Calculations on orthorhombic Rh₄InY₃O₁₂ (Pmc2₁) with DFT (r2SCAN) yield a mass per unit volume of 7.23 g/cc, an energy relative to the most stable decomposition products of 18 meV/atom and an E_coh per atom of 5.67 eV/atom.